tetragonal LiCdHgGaTe4 (I-4, #82) was studied in DFT (PBEsol), where its volume of the unit cell equals 508.6 Å³ and its number of atoms in the cell equals 16.
tetragonal ScInGa4Al2N8 (I-4m2, #119) was studied in DFT (PBE), where its conventional cell volume (32 atoms) equals 394.2 Å³.
scheelite-type barium molybdate (I4_1/a, #88) was studied in r2SCAN meta-GGA, where its unit-cell volume equals 402.2 Å³ and its number of atoms in the cell equals 24.
Within r2SCAN meta-GGA, K3Ag3As2 (R-3m) is found to have a conventional cell volume (hexagonal axes, Z = 3) of 663.5 Å³ and a volume per atom of 27.65 Å³.
rhombohedral Zr2MnFe3 (R-3m, #166) was studied in r2SCAN meta-GGA, where its volume of the unit cell (hexagonal axes) equals 272.2 Å³ and its number of formula units Z equals 3.
rhombohedral perovskite potassium niobate was studied in LAK, where its volume of the conventional unit cell (hexagonal axes) equals 204.3 Å³ and its number of formula units Z equals 3.
Within optPBE-vdW, TaWRu4Pt2 (I4/mmm) is found to have a volume of the conventional unit cell (Z = 2) of 239.6 Å³.
orthorhombic strontium metasilicate (P2_12_12_1, #19) was studied in r2SCAN meta-GGA, where its cell volume V equals 284.2 Å³ and its number of atoms in the cell equals 20.